Calculated properties

crystal & space group & method & result \\
\hline
monoclinic Cu$_{11}$O$_{3}$ & C2/c, monoclinic & r2SCAN meta-GGA & volume of the conventional unit cell 680.4 Å³; number of atoms in the cell 56; volume per atom 12.15 Å³ \\
trigonal ordered MoS$_{0.5}$Se$_{1.5}$ & P3m1, trigonal & DFT-LDA & volume of the conventional unit cell (6 atoms) 112.2 Å³; volume per atom 18.69 Å³ \\
trigonal Cl$_{3}$CsHg & P3$_{2}$, trigonal & r²SCAN+rVV10 & volume of the conventional unit cell 1387 Å³; number of formula units Z 9 \\
hexagonal AsSc$_{2}$ & P$\bar{6}$2m, hexagonal & HSE06 hybrid DFT & volume of the conventional unit cell 178.9 Å³; number of atoms in the cell 9 \\
hexagonal Al$_{2}$O$_{5}$Zn$_{2}$ & P6$_{3}$/mmc, hexagonal & SevenNet-0 (machine-learned potential) & volume of the conventional unit cell (18 atoms) 190.4 Å³ \\
BaRuIrGe2 & F222 & GGA-PBEsol & volume of the conventional unit cell (Z = 4) 402.9 Å³; volume per atom 20.14 Å³ \\
trigonal HfLi$_{2}$N$_{2}$ & P$\bar{3}$m1, trigonal & HSE06 hybrid DFT & volume of the conventional unit cell 49.30 Å³; number of atoms in the cell 5 \\
rhombohedral C$_{2}$CdF$_{6}$O$_{6}$Se$_{2}$ & R$\bar{3}$, rhombohedral & HSE06+D3 & volume of the conventional unit cell (hexagonal axes) 799.7 Å³; number of atoms in the cell 51 \\
LiAlO2 & Pna21 & HSE06 hybrid DFT & volume of the conventional unit cell 161.1 Å³; number of atoms in the cell 16 \\
monoclinic BrCl$_{2}$Cr & C2/m, monoclinic & r²SCAN+U+rVV10 & volume of the conventional unit cell (16 atoms) 379.5 Å³; volume per atom 23.72 Å³ \\
Sb2SiTe4 & R-3m & HSE06+D3 & volume of the conventional unit cell (hexagonal axes, Z = 3) 590.7 Å³; volume per atom 28.13 Å³ \\
cubic GaLiRh$_{2}$ & Fm$\bar{3}$m, cubic & r2SCAN meta-GGA & volume of the conventional unit cell 204.5 Å³; number of atoms in the cell 16 \\
orthorhombic GeMg$_{5}$O$_{30}$Sn$_{12}$ & Amm2, orthorhombic & HSE06 hybrid DFT & volume of the conventional unit cell (96 atoms) 1260 Å³ \\
monoclinic Be$_{2}$P$_{3}$SbSi$_{2}$ & C2, monoclinic & N12 & volume of the conventional unit cell 281.6 Å³; number of formula units Z 2 \\
monoclinic O$_{5}$V$_{2}$ & C2/m, monoclinic & HSE06 hybrid DFT & volume of the conventional unit cell 401.5 Å³; number of formula units Z 4; volume per atom 14.34 Å³ \\
rhombohedral Bi$_{2}$Cs$_{3}$F$_{9}$ & R$\bar{3}$m, rhombohedral & r²SCAN+rVV10 & volume of the conventional unit cell (hexagonal axes, Z = 3) 1040 Å³; volume per atom 24.77 Å³ \\